* KV4O10 in Cmcm: PBE+D3 (remark: without LO-TO splitting) ω_max(Γ) 1047 cm-1
* CaCu2Sn2 in C2/m: DFT-PBEsol (remark: without LO-TO splitting) ω_max(Γ) 222 cm-1
* Y3Ga5O12 in Ia-3d: SevenNet-0 (machine-learned potential) (remark: without LO-TO splitting) ω_max(Γ) 694 cm-1
* NaLiZrSe3 in C2/m, +1.6% biaxial strain in the (001) plane, other dimensions held: PET-MAD-S 1.6 (machine-learned potential) (remark: without LO-TO splitting) ω_max(Γ) 273 cm-1
* Cr7Pb in I4/mmm: DFT-r2SCAN (remark: doubtful: it relaxed to a cell whose proportions differ from the given one's by over 8%; without LO-TO splitting) ω_max(Γ) 272 cm-1
* InAlSb2 in R3m: DFT-PBEsol (remark: without LO-TO splitting) ω_max(Γ) 313 cm-1
* PtTe2 in P-3m1: r²SCAN+rVV10 (remark: without LO-TO splitting) ω_max(Γ) 170 cm-1
* Hf2SSe3 in Pm: r²SCAN+D3(BJ) (remark: without LO-TO splitting) ω_max(Γ) 297 cm-1
* Mg3Te2S in Cc: DFT-PBEsol (remark: without LO-TO splitting) ω_max(Γ) 317 cm-1
* Pt2Pb3 in P-3m1: AM05 (remark: without LO-TO splitting) ω_max(Γ) 117 cm-1
* Rh2CdZn3 in Cmmm: DFT-r2SCAN (remark: without LO-TO splitting) ω_max(Γ) 217 cm-1
* CdLi2SiTe4 in I-42m: DFT-r2SCAN (remark: without LO-TO splitting) ω_max(Γ) 379 cm-1
* Ge3CO8 in C2: DFT-r2SCAN (remark: without LO-TO splitting) ω_max(Γ) 1070 cm-1
* Ag5(PO4)Te in P4/nmm: DFT-r2SCAN (remark: without LO-TO splitting) ω_max(Γ) 987 cm-1
* Mg2Cd3S5 in R-3m: PET-OMat-S (machine-learned potential) (remark: without LO-TO splitting) ω_max(Γ) 341 cm-1
* BaScZn2Ge2 in P-3m1: DFT-PBEsol (remark: without LO-TO splitting) ω_max(Γ) 230 cm-1
* Sr2TeI2 in P-3m1: r²SCAN+rVV10 (remark: without LO-TO splitting) ω_max(Γ) 154 cm-1
* Ru5Al2 in R-3m: SevenNet-0 (machine-learned potential) (remark: without LO-TO splitting) ω_max(Γ) 321 cm-1
* La3VO6 in Cmc21: r²SCAN+U (remark: without LO-TO splitting) ω_max(Γ) 639 cm-1
* SnSbTe3 in P21/m: r²SCAN+rVV10 (remark: without LO-TO splitting) ω_max(Γ) 172 cm-1
* Ba3P2S8 in P-3m1: r²SCAN+rVV10 (remark: has imaginary modes; without LO-TO splitting) ω_max(Γ) 599 cm-1
* ScAgNiGa in P63mc: PET-OMat-S (machine-learned potential) (remark: without LO-TO splitting) ω_max(Γ) 219 cm-1
* Sb3AsS6 in P21/m: r²SCAN+rVV10 (remark: without LO-TO splitting) ω_max(Γ) 359 cm-1
* LuWO4 in Cmmm: DFT-r2SCAN (remark: without LO-TO splitting) ω_max(Γ) 819 cm-1